- Al3Au2In2Sb7 (R3m): PET-OMat-S (machine-learned potential) unit-cell volume (hexagonal axes, 42 atoms) 1335 Å³